Computed values

PbBi [P4/mmm] was studied in r²SCAN+SOC, where its unit-cell volume equals 64.08 Å³ and its number of atoms in the cell equals 2.
Within r²SCAN+U, MgMnFeO4 [Imma] is found to have a unit-cell volume (28 atoms) of 303.8 Å³.
NaIBr2 [P6_3/mmc] was studied in r2SCAN, where its unit-cell volume equals 297.7 Å³ and its number of formula units Z equals 2.
orthorhombic LaFeO3 was studied in r²SCAN+U, where its unit-cell volume equals 244.4 Å³, its number of formula units Z equals 4 and its volume per atom equals 12.22 Å³.
OsTe2 [Pa-3] was studied in rev-vdW-DF2, where its unit-cell volume equals 268.4 Å³, its number of atoms in the cell equals 12 and its volume per atom equals 22.37 Å³.
LuTaO4 [P2/c] was studied in PET-MAD-S 1.6 (machine-learned potential) (remark: doubtful: this method may have relaxed the cell to another structure than the given one), where its unit-cell volume equals 141.7 Å³ and its number of formula units Z equals 2.
MoAlF6 [Fm-3m] was studied in MACE-MPA-0 (machine-learned potential), where its unit-cell volume equals 480.8 Å³ and its number of formula units Z equals 4.
Ta2TiWCo8 [P-4m2] was studied in PBEsol, where its unit-cell volume equals 144.2 Å³ and its number of atoms in the cell equals 12.
Within PET-OMAD-S (machine-learned potential), Y2InGaO6 [P-6m2] is found to have a unit-cell volume of 131.8 Å³ and a number of formula units Z of 1.
Pd5Ni4 [Immm] was studied in PBEsol, where its unit-cell volume equals 231.3 Å³, its number of formula units Z equals 2 and its volume per atom equals 12.85 Å³.
Within r²SCAN+rVV10, InGaS2 [P-6m2] is found to have a unit-cell volume (8 atoms) of 190.9 Å³.
Within PET-MAD-S 1.6 (machine-learned potential), beta-SnF2 (remark: doubtful: it relaxed to a cell whose proportions differ from the given one's by over 8%) is found to have a unit-cell volume (12 atoms) of 216.3 Å³.
Within r2SCAN, Ca5Cu2Ir2O12 [P1] is found to have a unit-cell volume of 268.6 Å³ and a number of atoms in the cell of 21.
Hg4Te3Se [P-43m] was studied in PBEsol, where its unit-cell volume equals 264.7 Å³ and its number of formula units Z equals 1.
Ti3PtAu2 [P4/mmm] was studied in HSE06, where its unit-cell volume equals 101.6 Å³ and its number of atoms in the cell equals 6.
Ni2TiO4 [Fd-3m] was studied in MACE-MPA-0 (machine-learned potential), where its unit-cell volume (Z = 8) equals 600.0 Å³.